Simulation summary

formula, symmetry, theory, result
orthorhombic ErMgGa₃, Imma, r²SCAN, volume of the unit cell 376.8 Å³; number of atoms in the cell 20
rhombohedral Pb₃Hg₂SSe₄, R3m, r²SCAN, cell volume V (hexagonal axes) 1028 Å³; number of formula units Z 3
rhombohedral Ca₄PdS₆, R-3c, SevenNet-l3i5+D3(BJ) (machine-learned potential), unit-cell volume (hexagonal axes) 1361 Å³; number of atoms in the cell 66; volume per atom 20.62 Å³
rhombohedral Ta₂NbW₂C₅, R-3m, PBEsol, "unit cell volume (hexagonal axes, Z = 3) 320.0 Å³; volume per atom 10.67 Å³"
orthorhombic Ru₂P, Pnma, PET-OMAD-S (machine-learned potential), cell volume V (Z = 4) 154.3 Å³
triclinic KBrCl₃, P1, r2SCAN+rVV10, unit cell volume (10 atoms) 295.1 Å³
K3Mo10O30, C2/m, HSEsol, cell volume (Z = 2) 1203 Å³
tetragonal Ti₄In₃Ga, P4/mmm, r²SCAN, unit cell volume (8 atoms) 145.7 Å³
monoclinic K₂AuCuSe₂, C2/m, PBEsol, cell volume (Z = 2) 364.4 Å³; volume per atom 30.36 Å³
K3NbO2SeS, Cmc21, PBEsol, unit cell volume 888.9 Å³; number of formula units Z 4
monoclinic Tl₂Te₃, Cc, LAK, unit cell volume (20 atoms) 836.0 Å³
Li2VI3F, Immm, PET-OMat-S (machine-learned potential), conventional cell volume (14 atoms) 385.1 Å³
orthorhombic Ca₂Pt₂Ga, Immm, HSE06, unit-cell volume 213.7 Å³; number of atoms in the cell 10; volume per atom 21.37 Å³
rhombohedral BaCa₃Sn₈, R32, PET-MAD-S 1.6 (machine-learned potential), unit cell volume (hexagonal axes) 1205 Å³; number of atoms in the cell 36
Co3GaN, Pm-3m, WC, unit-cell volume (5 atoms) 51.23 Å³
MgZnO2, R-3m, r2SCAN+rVV10, "cell volume (hexagonal axes, 12 atoms) 113.2 Å³"
tetragonal Mg₄ZnO₅, I4/m, r²SCAN, unit cell volume 187.6 Å³; number of formula units Z 2
orthorhombic ScV₂N₂, Immm, MACE-MPA-0 (machine-learned potential), cell volume V 115.2 Å³; number of formula units Z 2; volume per atom 11.52 Å³
rhombohedral LiHV₂O₆, R3, PET-OMAD-S (machine-learned potential), conventional cell volume (hexagonal axes) 255.0 Å³; number of atoms in the cell 30
BaAuIn3, I4mm, r²SCAN, unit cell volume 279.0 Å³; number of atoms in the cell 10; volume per atom 27.90 Å³
orthorhombic LaRhO₃, Pnma, r2SCAN+D3, unit cell volume 248.4 Å³; number of formula units Z 4
CuAu-ordered GaAlAs₂, -, r2SCAN+D4, cell volume (4 atoms) 90.30 Å³; volume per atom 22.58 Å³
monoclinic Ba₂PdPH, P2₁/m, r²SCAN, unit cell volume (Z = 2) 255.6 Å³
hexagonal PmMg₃Bi₃, P6₃/mmc, r²SCAN, unit cell volume (14 atoms) 449.4 Å³
MgVP2, P63/mmc, PBE, unit-cell volume (8 atoms) 129.0 Å³; volume per atom 16.12 Å³
cubic NbCoPb, F-43m, PBEsol, volume of the unit cell 213.6 Å³; number of formula units Z 4
elpasolite Cs2NaLaCl6, Fm-3m, PET-OMAD-S (machine-learned potential), cell volume V (40 atoms) 1297 Å³
tetragonal TlAlF₄, I4/mcm, r2SCAN+rVV10, volume of the conventional unit cell (Z = 4) 322.6 Å³
trigonal HgTlSi₇As, P3m1, r2SCAN+rVV10, cell volume (10 atoms) 229.3 Å³
stannite-type Cu₂ZnGeS₄, -, PBEsol, cell volume 291.2 Å³; number of atoms in the cell 16; volume per atom 18.20 Å³
tetragonal TiNbCu₃, I4mm, PBEsol, unit cell volume (Z = 2) 136.5 Å³
Pd3Al7, Im-3m, r²SCAN, volume of the conventional unit cell 663.6 Å³; number of atoms in the cell 40